Simulation summary

| crystal | symmetry | case | functional | peak relaxation-time-normalized power factor at 300 K with S at least 100 μV K⁻¹ in absolute value [×10¹⁰ W/(m K² s)] |
|---|---|---|---|---|
| Bi4O4Se3 | Amm2 | n-type carriers | HSE06+SOC | 3.9 |